First-principles data

## Cs4US4 in #121
r²SCAN+rVV10 shifted to the HSE06 gap results
RI (long-wavelength limit): 1.85
electronic dielectric constant: 3.41
real part of the complex refractive index at 589 nm: 1.89
birefringence in the long-wavelength limit: 0.014
double refraction for 589 nm light: 0.015
Abbe's number: 24

## FrCu2Cl6 in #12
r²SCAN+rVV10 shifted to the HSE06 gap results
RI (long-wavelength limit): 2.91
electronic dielectric constant: 8.46
real part of the complex refractive index at 589 nm: 1.99
birefringence in the long-wavelength limit: 2.064
double refraction for 589 nm light: 0.540
direct-transition absorption onset at α = 1 × 10⁴ cm⁻¹: 0.66 eV

## NaLiCuF4 in #74
r²SCAN shifted to the HSE06 gap results
RI (long-wavelength limit): 1.42
electronic dielectric constant: 2.02
real part of the complex refractive index at 589 nm: 1.43
birefringence in the long-wavelength limit: 0.044
double refraction for 589 nm light: 0.047
Abbe's number: 69

## NaBiF6 in #148
r²SCAN shifted to the HSE06 gap results
RI (long-wavelength limit): 1.48
electronic dielectric constant: 2.19
real part of the complex refractive index at 589 nm: 1.50
birefringence in the long-wavelength limit: 0.002
double refraction for 589 nm light: 0.002
Abbe's number: 42